Computed values

Compound; Space group; Theory; Result
ClCsF8H2; P-1; DFT (r2SCAN); "unit cell volume (12 atoms) 190.8 Å³; volume per atom 15.90 Å³"
In4AlN4As; Imm2; PET-OMat-S (machine-learned potential); unit cell volume (Z = 2) 338.1 Å³